First-principles data

Calculations on SrCuZn2Ga (Imm2) with DFT-r2SCAN yield a nearest neighbours (Cu–Ga) of 2.48 Å, a nearest neighbours (Cu–Zn) of 2.50 Å and a nearest neighbours (Sr–Zn) of 3.27 Å.